Calculated properties

- CoMo2Sb2O10 (C2/c): r2SCAN+U Θ_CW 0.85 K
- Ti6GaC (R-3): r2SCAN C11 213 GPa, C12 80.9 GPa, C13 80.1 GPa, C33 249 GPa, C44 57.0 GPa, C14 11.4 GPa
- (110) LaCuO3 surface (Pbcm), slab thickness = 7.6 Å: vdW-DF3-opt2 (remark: doubtful: it includes the strain energy of another functional's geometry) specific surface energy 1.22 J m⁻²
- Ni3Ga7 (Im-3m): r2SCAN electronic DOS in a window of about ±0.4 eV centered on the Fermi energy 0.246 states/eV per atom
- C6H4B2O4 (Pbca): r2SCAN+rVV10 energy above the ground-state hull 430 meV/atom, E_coh 5.60 eV/atom, calculated density 1.70 g/cm³
- La4YN5 (I4), n-type conduction: HSE06 + spin-orbit coupling Seebeck coefficient S at T = 300 K and doping concentration 1e+18 cm⁻³ -368 μV/K, Seebeck coefficient S at T = 300 K and doping concentration 1e+19 cm⁻³ -182 μV/K, Seebeck coefficient S at T = 300 K and doping concentration 1e+20 cm⁻³ -53 μV/K
- AgNi3Al4 (P4/mmm): PBEsol (remark: without LO-TO splitting) ω_max(Γ) 383 1/cm
- Sr5Pt2In (I4/mcm): r2SCAN In-site V_zz -0.04 ×10²¹ V/m²
- Ca4PtO6 (R-3c): r2SCAN electron Fröhlich parameter α_e 4.42, conduction-band polaron binding energy 262 meV, mean longitudinal optical phonon energy 55 meV
- Dy2O3 (dysprosium sesquioxide) (P-3m1): r2SCAN energy offset between the first and second valence bands 0.39 eV
- Mg3NiO4 (Pmmn): r2SCAN+U (remark: the magnetic order is undecided) total magnetic moment per atom 0.00 Bohr magnetons per atom
- KSeF6 (R-3m): r2SCAN electron mass m* in the basal (ab) plane 7.6 m₀, c-axis electron effective mass 6.6 m₀
- Hf2Zn3Al (Fmmm): r2SCAN resistivity × MFP, worst axis 19.2 ×10⁻¹⁶ Ω m²
- Rb2Hf(PO4)2 (P-3): HSE06 calculated minimum vertical gap between the valence and conduction bands 6.59 eV, calculated energy gap including spin-orbit interaction 6.56 eV, calculated E_g^dir (with SOC) 6.58 eV
- Fm-3m KCl(100) on P-4m2 AlGaAs2(100) [zincblende (110)]: r2SCAN+rVV10 work of separation 0.271 J m⁻², shortest interfacial contact distance 2.27 Å, interface dipole potential -1.08 eV
- AuTe2Br (Cm): r2SCAN+rVV10 reflectivity at 450 nm 46 %, reflectivity at 550 nm 46 %, reflectivity at 633 nm 51 %, reflectivity at 650 nm 51 %
- Ba2AuZn3Ge4 (P-4m2): r2SCAN resistivity × MFP, worst axis 38.2 ×10⁻¹⁶ Ω m²
- Co2MnS4 (Fd-3m), at T = 600 K: r2SCAN force from third-order IFCs as % of that from second-order IFCs at classical thermal displacements 22, 100 × τ_4ph⁻¹/τ_total⁻¹ for heat-carrying modes 7, Wigner coherence term as a percentage of total κ_L 4
- RbMnAlTe3 (Cmcm): r2SCAN+rVV10 E_form -0.79 eV/atom
- ErTaO4 (P2/c), at 600 K: r2SCAN κ_L 3.4 W/(m·K), lattice thermal conductivity κ_l in the absence of isotopic disorder 3.4 W/(m·K), phonon thermal conductivity κ_ph in grains of size 100 nm 2.9 W/(m·K), phonon thermal diffusivity 1.1 mm²/s, constant-volume heat capacity 3.19 MJ/(m³ K), heat-capacity-weighted anharmonic phonon linewidth as a percentage of frequency 4.4
- YScSe (P4/nmm), -1.6% biaxial strain in the (001) plane: PBEsol calculated band gap 0.00 eV
- SrAg2Zn2 (I4/mmm): r2SCAN hyperbolic bandwidth 0.00 eV, average interband contribution to Im(ε) in the 800–2500 nm range 32
- C3H4AgN3 (Pna2_1): r2SCAN and r2SCAN+rVV10 (remark: signs depend on the cell's orientation) ionic contribution to the electro-optic coefficient r51 0.36 pm/V, ionic contribution to the electro-optic coefficient r13 0.39 pm/V, ionic contribution to the electro-optic coefficient r42 -0.49 pm/V, ionic contribution to the electro-optic coefficient r23 -0.25 pm/V, ionic contribution to the electro-optic coefficient r33 0.43 pm/V
- Mn3Fe2Si3 (P6_3/mcm): r2SCAN ratio of the two largest principal plasma energies (smaller/larger) 0.60, solar absorptance of a flat surface 46 %, T_vis (daylight, 200 nm thick film) 0.00 %, LSPR quality factor −ε′/ε″ (λ = 555 nm) 0.00, reflectivity at 555 nm 51 %, 555 nm reflectivity contrast between light polarizations 2 points